First-principles data

B1WC predicts that tetragonal K₂MgGeS₄ (space group I-42m) has a cell volume (16 atoms) of 370.6 Å³. PET-MAD-S 1.6 (machine-learned potential) predicts that monoclinic TaVNb₂Se₁₀ (space group Pm) has a unit-cell volume of 421.3 Å³, a number of atoms in the cell of 14 and a volume per atom of 30.10 Å³. HSE06 hybrid DFT gives tetragonal LaAgIn₃ (space group I4mm) a unit cell volume of 256.6 Å³ and a number of atoms in the cell of 10. r2SCAN meta-GGA gives orthorhombic CdHg₂Se₃ (space group Cmc2₁) (remark: doubtful: two programs disagree under PBEsol) a unit cell volume of 707.2 Å³ and a number of atoms in the cell of 24. r2SCAN+SOC gives orthorhombic ZrTa₂C (space group Cmmm) a unit cell volume of 130.0 Å³ and a number of formula units Z of 2. HSE06 hybrid DFT gives tetragonal Cu₂InGaTe₄ (space group I-42m) a unit cell volume of 464.9 Å³ and a number of formula units Z of 2. SevenNet-l3i5 (machine-learned potential) gives Hf4VC5 (space group R-3m) a volume of the conventional unit cell (hexagonal axes) of 355.3 Å³, a number of formula units Z of 3 and a volume per atom of 11.84 Å³. rigid-ion Morse (force field) gives 1T-Li₂MnO₂ a volume of the conventional unit cell of 46.63 Å³, a number of formula units Z of 1 and a volume per atom of 9.326 Å³.